First-principles data

When Tl(0001) on C(0001) (graphite structure) is calculated with r2SCAN+rVV10 (remark: this method failed its lab check), the work of separation (WoS) is 0.46 J m-2, the effective work of adhesion min(W_sep, 2γ_metal) is 0.46 J m-2 and the equilibrium contact angle is 91 °.

When CdAlPSe [R3m, rhombohedral] is calculated with PET-MAD-S 1.6 (machine-learned potential), the frequency of the lowest Γ-point optical mode (negative values denote imaginary frequencies) is 62.68 cm^-1.

When Fr2Tl3Br5 [C2/m] is calculated with hybrid DFT (HSE06), the calculated lowest direct bandgap is 3.62 eV, the calculated band gap with SOC is 3.42 eV and the calculated minimum direct band gap with spin-orbit coupling is 3.43 eV.

When HfRuI2Br4 [C2/m, monoclinic] is calculated with r2SCAN+D3(BJ) (remark: doubtful), the effective mass of electrons is 0.73 m0.

When holes in Zn3BeS4 [R3m, rhombohedral] is calculated with HSE06 + SOC, the S (600 K, doping 1e+18 cm⁻³) is 630 μV/K, the S (600 K, doping 1e+19 cm⁻³) is 433 μV/K, the S (600 K, doping 1e+20 cm⁻³) is 242 μV/K and the S (600 K, doping 1e+21 cm⁻³) is 99 μV/K.

We ran DFT (r2SCAN) on GaZr3N2 [P6_3/mmc, hexagonal] and found that its bulk modulus K is 181 GPa.

When Ca2MgCr2O8·2H2O [P-1] is calculated with r2SCAN+U shifted to the HSE06 gap, the calculated absorption onset relative to the band gap is 0.06 eV, the direct optical absorption onset E_onset at 10 μm⁻¹ is 4.74 eV, the coefficient of direct absorption for 589 nm light is 0.00 per μm and the maximum theoretical PV efficiency for a 0.5-micrometer-thick absorber (direct absorption only) is 8.6 %.

When NaZnSiO3(OH) [P2_12_12_1, orthorhombic] (at T = 300 K) is calculated with DFT (r2SCAN), the third-order force as a percentage of the second-order force for classical thermal displacements is 17, the Γ_4ph as a percentage of Γ_total for heat-carrying phonons is 12 and the wave-like tunneling share of κ_L in percent is 22.

When Na3ScSi2O7 [Pnma, orthorhombic] is calculated with DFT (r2SCAN), the E_form is -2.9 eV atom⁻¹.

We ran DFT (r2SCAN) on AgRh2Se4 [Fd-3m] and found that its reflectance dip wavelength is 610 nm and its minimum reflectance of the dip is 39 %.

When CuAgCl2 [P-4m2, tetragonal] is calculated with DFT (PBEsol), the bulk modulus K is 47 GPa.

When Cd2ZnO3 [Cmc2_1, orthorhombic] is calculated with HSE06+D3, the calculated bandgap is 1.4 eV.